| compound | symmetry | case | functional | result |
|---|---|---|---|---|
| Sc2V2SnGe | I4mm | - | DFT-r2SCAN | volume per atom 19 Å³ per atom |
| Cr5B3(112) grown on YNbO4(22-1) | - | - | r2SCAN+rVV10 | shortest nearest-neighbour distance across the interface 1.91 Å; interface dipole barrier 0.68 eV |
| β-K2AgF4 | - | temp. 300 K | DFT-r2SCAN | intragrain lattice thermal conductivity along a for a grain size of 100 nm 1.2 W/m-K; phonon thermal conductivity in the b direction inside one 100 nm grain 1.1 W/m-K; κ_L along c in a single 100 nm grain 1.1 W/m-K |
| PtOF2 | Pca2_1 | - | HSE06+D3 | lattice parameter a 4.907 Å; b-axis length 7.578 Å; unit cell dimension c 4.943 Å; density 8.999 g/cm³; average distance from each atom to its closest neighbor 1.930 Å; mean interlayer distance 7.578 Å |
| HfTi4Ir | C2/m | - | DFT-r2SCAN | unscreened plasma frequency 3.11 eV; root-mean-square Fermi velocity 2.87 ×10⁵ m/s; ρ_0 × λ 16.1 ×10⁻¹⁶ Ω m²; smallest principal plasma frequency 2.65 eV; largest intraband plasma frequency 3.41 eV; ρλ along the most favorable axis 13.6 ×10⁻¹⁶ Ω m² |
| KEu2Si4O10F | P21/c | - | DFT-r2SCAN | magnetization 0.63 T |
| MgVO2 | R-3m | - | r2SCAN+U | bulk modulus B 175 GPa |
| Cr2MnC | Cmcm | - | DFT-r2SCAN | unscreened plasma frequency 2.45 eV; root-mean-square Fermi velocity 1.74 ×10⁵ m/s; ρ_0 × λ 15.7 ×10⁻¹⁶ Ω m²; smallest principal plasma frequency 1.59 eV; largest intraband plasma frequency 2.88 eV; ρλ along the most favorable axis 11.5 ×10⁻¹⁶ Ω m² |
| Mn4CoGa3 | Im-3m | - | DFT-r2SCAN | total magnetic moment per atom 2.0 μB/atom |
| ScHf3Zr4N8 | R-3m | - | DFT-r2SCAN | DOS at E_F 0.31 per eV per atom |
| C15 LuAl2 | - | (1 1 0) surface plane, outermost layer a half layer of Al, subsurface LuAl | DFT-r2SCAN | γ_surf 1.5 J/m^2 |
| BeZn2STeSe | C2 | - | DFT-r2SCAN | mean Se–neighbor distance (4 nearest neighbors) 2.400 Å; mean Te–neighbor distance (4 nearest neighbors) 2.546 Å |
| Ru3Pd | P-6m2 | - | DFT-r2SCAN | formation enthalpy 0.1 eV/atom |
| PtSi | P6_3/mmc | - | DFT-r2SCAN | spectral reflectance R(λ) at 450 nm 51 %; spectral reflectance R(λ) at 550 nm 50 %; spectral reflectance R(λ) at 633 nm 46 %; spectral reflectance R(λ) at 650 nm 48 % |
| K2PtTeSe | Imm2 | - | r2SCAN+rVV10 | mean K Bader volume 21.8 Å³; mean Pt Bader volume 27.6 Å³; mean Te Bader volume 40.1 Å³; mean Se Bader volume 34.3 Å³ |
| K4ZnBi2 | R-3m | temperature: 600, bands: hse06, carriers: holes, doping: 19 | perturbation theory (r2SCAN) | optical dielectric constant (AMSET input) 5.4 |